Computed values

At the PET-OMat-S (machine-learned potential) level, NdNiAl2 (Cmcm) shows a conventional cell volume of 305.3 Å³, a number of atoms in the cell of 16 and a volume per atom of 19.08 Å³.
According to MACE-MPA-0 (machine-learned potential), TaNb2AsP2 (Cm, monoclinic) has a cell volume of 388.1 Å³ and a number of atoms in the cell of 24.